DFT results

Crystal	Symmetry	Case	Functional	Remark	Result
Cu2MoSe4	#111	samarium substitutional on copper	r²SCAN+rVV10 with HSE06 band edges	further charges may be stable; 4f levels left out	transition level above valence band (+2/+1) 0.42 eV; transition level below conduction band (+2/+1) 0.93 eV; transition level above valence band (+1/0) 1.14 eV; transition level below conduction band (+1/0) 0.21 eV
YbNiIn4	Cmcm	-	DFT (r2SCAN)	-	mean Bader charge (Yb) 1.35 e; mean Bader charge (Ni) -0.69 e; mean Bader charge (In) -0.17 e
NaNd2RuO6	#14	-	hybrid DFT (HSE06)	4f levels left out	computed band gap 2.77 eV
RbNaPbCl6	#149	-	r²SCAN+rVV10	-	quadrupole coupling size (Na) 0.588 MHz; highest NQR line (Na) 0.294 MHz; field gradient Vzz (Pb) -0.92 ×10²¹ V/m²; field gradient's asymmetry (Pb) 0.00; field gradient Vzz (Cl) 19.0 ×10²¹ V/m²; field gradient's asymmetry (Cl) 0.12
amorphous Si20In12Te68	-	-	r²SCAN+rVV10	a learned potential made the glass	density 4.96 g/cm³
glassy 24.2Al2O3-44.7SiO2-31.1SrO (mol%)	-	-	DFT (r2SCAN)	a learned potential made the glass	computed gap with tail states 4.156 eV
La3Y7	C2/m	-	DFT (r2SCAN)	-	elastic constant (C46) 2.9 GPa
MoGa15Ge4Sb8Te4	#1	-	r²SCAN+rVV10	-	bulk modulus 54 GPa
Fe4Ge	#87	up-up-down magnetic order	DFT (PBEsol)	-	net magnetic moment 0.53 μB/atom
I4/mmm K2HgO2(110) on I41/amd TiO2(101)	-	-	r²SCAN+rVV10	-	work of separation 1.09 J/m²; shortest distance across 2.14 Å; interface dipole -2.96 eV
LaYTe3	Cmcm	Zr on La's site, in the growth that favours it most	r²SCAN+rVV10 with HSE06 band edges	-	formation energy with Fermi level in mid gap 0.93 eV
C13H12Cl2N4OPb	#2	-	r²SCAN+rVV10	-	electrons per atom (filled shells, Cl 3p) 5.6; band centre from the valence band top (filled shells, Cl 3p) -1.50 eV